Crystal	Symmetry	Theory	Thermal pressure at 300 K (a) [MPa/K]	Thermal pressure at 300 K (b) [MPa/K]	Thermal pressure at 300 K (c) [MPa/K]
Co3Ru	P-6m2	r²SCAN	8.8	8.8	11.3